Simulation summary

compound; space group; method; volume of the unit cell [Å³]; number of formula units Z
V2SSe2Te; P3m1; r2SCAN+rVV10; 127.3; 1